First-principles data

1. chalcopyrite zinc germanium phosphide in I-42d, No. 122: HSE06 unit cell volume 321.4 Å³, number of atoms in the cell 16